Computed values

Cu₅AgZn₂ [Amm2, no. 38] by r²SCAN -> cell volume V (16 atoms) 203.0 Å³
ZrSn₂ [Cmcm, no. 63] by HSE -> cell volume V (Z = 4) 273.8 Å³, volume per atom 22.82 Å³
gamma-CuBr [F-43m] by r2SCAN+rVV10 -> cell volume V 178.0 Å³, number of formula units Z 4
CdZn₂SeTe₂ [P3m1, no. 156] by PBEsol+D3 -> cell volume V (Z = 1) 162.4 Å³, volume per atom 27.07 Å³
GaB₄As₃PSb [P1, no. 1] by r²SCAN -> cell volume V (Z = 1) 156.4 Å³
Cr₂FePt₉ [P4/mmm, no. 123] by PET-OMat-S (machine-learned potential) -> cell volume V (12 atoms) 179.1 Å³, volume per atom 14.93 Å³
Sr2Ca4Zn2As2Se5 [R-3m] by r2SCAN+rVV10 -> cell volume V (hexagonal axes) 1130 Å³, number of formula units Z 3
Zr3GeO8 [I-42m] by r2SCANh -> cell volume V 261.8 Å³, number of atoms in the cell 24, volume per atom 10.91 Å³